1. BiSn2Sr (space group P4/mmm, no. 123): GGA-PBEsol heat of formation -0.47 eV per atom
2. Mn3Nb2Sc (space group P4/mmm, no. 123): r²SCAN ρ × λ (worst axis) 31.5 ×10⁻¹⁶ Ω m², degree of spin polarization of the current 36 %
3. Cs4Cd5PdS8 (space group C2), (001) surface: r2SCAN+rVV10 (remark: may be polar) surface formation energy 0.84 J m⁻²
4. Ag2SrAs2 (space group I4/mmm, no. 139): r²SCAN zz component of the Sr electric-field-gradient tensor in its principal axis system 0.62 ×10²¹ V/m², asymmetry parameter of the electric field gradient at Sr 0.00, magnitude of the Sr quadrupole coupling constant 4.58 MHz, frequency of the uppermost Sr NQR line 0.763 MHz, zz component of the Ag electric-field-gradient tensor in its principal axis system -1.54 ×10²¹ V/m², asymmetry parameter of the electric field gradient at Ag 0.00
5. InSc2S (space group P63/mmc, no. 194), (10-11) slab: r²SCAN surface formation energy 1.02 J m⁻²
6. OsAl2 (space group I4/mmm): r²SCAN heat of formation -0.64 eV per atom
7. Ti3ZrN3 (space group C2/m, no. 12): r2SCAN with the coupling to phonons Sommerfeld coefficient γ (r2SCAN, SOC-corrected where applicable) 11.09 mJ/(mol K²)
8. C8H24Ge4MnN2S10 (space group I-4): HSE06 calculated bandgap 3.39 eV
9. GaY3O6 (space group R-3, no. 148): r²SCAN heat of formation -3.40 eV per atom
10. CrNbB (space group Pnma, no. 62): r²SCAN elastic stiffness constant C44 201 GPa, elastic stiffness constant C55 174 GPa, elastic stiffness constant C66 218 GPa
11. wurtz-stannite SnCdAg2S4, at 300 K: r2SCAN+rVV10 median free path ℓ of the phonons that carry heat 8.1 nm, median v_g (heat carriers) 1.3 km/s, thermal-conductivity-weighted median phonon lifetime 5.8 ps
12. ZrHfBa2O6 (space group Fm-3m, no. 225): HSE06 lowest zone-center optical phonon frequency (negative if imaginary) 44.21 1/cm